DFT results

When Dy2CoCrO6 (space group #14) is calculated with a test of r2SCAN's magnetic order (no splitting calculated), the HSE06-calculated average altermagnetic (AM) splitting of opposite-spin bands is 0.000 eV.
We ran r²SCAN on LiCu5Al3 (space group #189) and found that its net spin moment is 0.0 μB per atom.
We ran r2SCAN+rVV10 on 3R-tantalum disulfide and found that its density ρ is 6.90 g cm⁻³, its energy above the lowest-energy combination of other phases is 7 meV/atom and its total DOS at the Fermi energy is 0.59 per eV per atom. Experiment gives TaS2 (2s, P63/mmc) a density of 6.93 g/cm³ (x-ray).
When Na3SbS3 (sodium thioantimonite) (space group #160) is calculated with r²SCAN, the density ρ is 2.61 g cm⁻³, the energy above the lowest-energy combination of other phases is 38 meV/atom and the crystal binding energy relative to isolated atoms is 3.10 eV/atom.